DFT results

crystal & space group & method & remark & result \\
\hline
GaAs & P63/mmc & GFN1-xTB (tight binding) & - & unit cell volume 79.26 Å³; number of formula units Z 2 \\
rock-salt GeS & - & MACE-MPA-0 (machine-learned potential) & - & unit cell volume 162.5 Å³; number of formula units Z 4; volume per atom 20.31 Å³ \\
Ba6MgPbO2 & Fm-3m & mBEEF & - & unit-cell volume 1373 Å³; number of atoms in the cell 40; volume per atom 34.33 Å³ \\
IrZnGe2 & Cmcm & r2SCAN & - & cell volume (Z = 4) 256.3 Å³ \\
Lu2Ge2O7 & C2/m & PBEsol & - & volume of the conventional unit cell (Z = 2) 298.5 Å³ \\
V3Ir2Pt & P4/mmm & r2SCAN & - & unit cell volume 83.04 Å³; number of formula units Z 1; volume per atom 13.84 Å³ \\
In6AlAs6Bi & R3m & PBEsol & - & cell volume V (hexagonal axes) 1205 Å³; number of atoms in the cell 42 \\
Ga2AlAs3 & P3m1 & PET-OMat-S (machine-learned potential) & - & unit-cell volume (Z = 1) 142.3 Å³ \\
CsKBaMnBr6 & P3m1 & HSE06 & - & unit-cell volume 422.7 Å³; number of atoms in the cell 10 \\
Rb3Mg2HgCl9 & P-3m1 & r²SCAN+rVV10 & - & unit cell volume (15 atoms) 389.7 Å³ \\
Co4Ni3Cu5 & Pmm2 & PET-OMat-S (machine-learned potential) & - & cell volume 134.6 Å³; number of formula units Z 1 \\
Sc2PdCu & P4/mmm & PET-OMAD-S (machine-learned potential) & - & cell volume (Z = 1) 67.80 Å³ \\
CuCoVO4 & Cmcm & PBE+U & - & volume of the unit cell 319.2 Å³; number of atoms in the cell 28; volume per atom 11.40 Å³ \\
Li5Si2B12 & P21/m & r2SCAN & - & unit cell volume 801.8 Å³; number of atoms in the cell 76 \\
TiTa2Nb2C4 & Cm & r2SCAN & - & unit cell volume (18 atoms) 219.2 Å³ \\
Ga5SbP3As & P1 & optB88-vdW & - & unit cell volume 233.3 Å³; number of formula units Z 1 \\
CrV3P4 & Pm & r2SCAN & - & unit cell volume (Z = 1) 103.9 Å³ \\
Ir3Bi2S2 & C2/m & r2SCAN & - & cell volume (Z = 4) 587.2 Å³ \\
MgIr7 & Fm-3m & r2SCAN & - & volume of the conventional unit cell (Z = 4) 456.0 Å³ \\
CoPd2PtS6 & R-3 & MACE-MPA-0 (machine-learned potential) & - & unit cell volume (hexagonal axes, 30 atoms) 540.5 Å³ \\
Sn3VO5 & P21/c & r²SCAN+U+rVV10 & - & volume of the conventional unit cell 1114 Å³; number of atoms in the cell 72 \\
Rb2PtGeTe4 & I4/mcm & r²SCANh & - & unit cell volume (Z = 4) 1119 Å³ \\
Fe2MnNi5 & Pmmm & SevenNet-0 (machine-learned potential) & - & cell volume V 89.68 Å³; number of formula units Z 1 \\
BaBF5 & Pmn21 & HSE06 & - & volume of the unit cell (14 atoms) 194.3 Å³ \\
K2C2O5 & P21 & r2SCAN & - & conventional cell volume 251.5 Å³; number of formula units Z 2; volume per atom 13.97 Å³ \\
LaS2 & Immm & r2SCAN & - & volume of the unit cell (12 atoms) 319.2 Å³ \\
Co4Al2Si3Ge & Cm & PET-OMat-S (machine-learned potential) & - & volume of the conventional unit cell 255.1 Å³; number of formula units Z 2 \\
HfZrPtCo & F-43m & optB88-vdW & - & unit cell volume (Z = 4) 277.3 Å³; volume per atom 17.33 Å³ \\
Mg2(PO4)Cl & Pna21 & r2SCAN & - & unit-cell volume (Z = 4) 417.3 Å³ \\
MnZnS2 & P3m1 & PBEsol & not the ground state & unit cell volume 80.96 Å³; number of atoms in the cell 4 \\
ScPdCuSn & F-43m & HSE06 & - & cell volume V (16 atoms) 272.0 Å³ \\
Li3LuAs2 & C2/m & r2SCAN & - & unit cell volume 201.6 Å³; number of atoms in the cell 12 \\